When Ba2PdPt3Ga4 (No. 115) is calculated with r2SCAN, the number of 4s electrons per gallium atom in filled states is 1.4, the band center ε_4s − E_F of occupied Ga states is -6.37 eV, the number of 4p electrons per gallium atom in filled states is 2.2 and the band center ε_4p − E_F of occupied Ga states is -3.17 eV.
We ran r2SCAN on LaY2Co6 (No. 191) and found that its number of 5d electrons per lanthanum atom in filled states is 2.5, its band center ε_5d − E_F of occupied La states is -2.34 eV, its number of 4f electrons per lanthanum atom in filled states is 0.2, its band center ε_4f − E_F of occupied La states is -1.71 eV, its number of 4d electrons per yttrium atom in filled states is 2.1 and its band center ε_4d − E_F of occupied Y states is -2.24 eV.
We ran r2SCAN+rVV10 on BaPd2Sb2 (No. 139) and found that its number of 5p electrons per antimony atom in filled states is 3.7 and its band center ε_5p − E_F of occupied Sb states is -3.16 eV.
When La2Zn2In (No. 65) is calculated with r2SCAN, the number of 5d electrons per lanthanum atom in filled states is 2.5, the band center ε_5d − E_F of occupied La states is -1.67 eV, the number of 4f electrons per lanthanum atom in filled states is 0.1, the band center ε_4f − E_F of occupied La states is -1.04 eV, the number of 3d electrons per zinc atom in filled states is 9.9 and the band center ε_3d − E_F of occupied Zn states is -7.29 eV.
When Ta5Nb3 (P4/mmm) is calculated with r2SCAN, the number of 5d electrons per tantalum atom in filled states is 4.0, the band center ε_5d − E_F of occupied Ta states is -1.67 eV, the number of 4d electrons per niobium atom in filled states is 4.3 and the band center ε_4d − E_F of occupied Nb states is -1.69 eV.
When Ag3Mn2Cl8 (No. 12) is calculated with r2SCAN+U+rVV10, the number of 4d electrons per silver atom in filled states is 9.8, the band center ε_4d − E_F of occupied Ag states is -2.52 eV, the number of 3d electrons per manganese atom in filled states is 5.2, the band center ε_3d − E_F of occupied Mn states is -3.46 eV, the number of 3p electrons per chlorine atom in filled states is 5.6 and the band center ε_3p − E_F of occupied Cl states is -3.03 eV.
When CaPtAu2 (No. 123) is calculated with r2SCAN, the number of 5d electrons per platinum atom in filled states is 9.3, the band center ε_5d − E_F of occupied Pt states is -2.85 eV, the number of 5d electrons per gold atom in filled states is 9.7 and the band center ε_5d − E_F of occupied Au states is -4.84 eV.
When Han purple (BaCuSi2O6) (No. 142) is calculated with r2SCAN+U, the number of 2p electrons per oxygen atom in filled states is 5.2 and the band center ε_2p − E_VBM of occupied O states is -2.98 eV.
We ran r2SCAN on SrPt2AlSn (No. 129) and found that its number of 5p electrons per tin atom in filled states is 3.0 and its band center ε_5p − E_F of occupied Sn states is -3.38 eV.
When Ba2MgThS5 (No. 36) is calculated with r2SCAN+rVV10, the number of 5p electrons per barium atom in filled states is 6.0, the band center ε_5p − E_VBM of occupied Ba states is -11.56 eV, the number of 6d electrons per thorium atom in filled states is 2.3, the number of 5f electrons per thorium atom in filled states is 0.7, the band center ε_5f − E_VBM of occupied Th states is -1.10 eV and the number of 3p electrons per sulfur atom in filled states is 5.1.
When C10H8CdClN3S (No. 2) is calculated with r2SCAN+rVV10, the number of 1s electrons per hydrogen atom in filled states is 0.6, the band center ε_1s − E_VBM of occupied H states is -5.94 eV, the number of 3p electrons per sulfur atom in filled states is 4.3, the band center ε_3p − E_VBM of occupied S states is -1.88 eV, the number of 3p electrons per chlorine atom in filled states is 5.7 and the band center ε_3p − E_VBM of occupied Cl states is -1.51 eV.
We ran r2SCAN+rVV10 on Na2LiTlBr4 (Cmcm) and found that its number of 6s electrons per thallium atom in filled states is 1.9, its band center ε_6s − E_VBM of occupied Tl states is -3.17 eV, its number of 6p electrons per thallium atom in filled states is 0.8, its number of 4p electrons per bromine atom in filled states is 5.6 and its band center ε_4p − E_VBM of occupied Br states is -1.25 eV.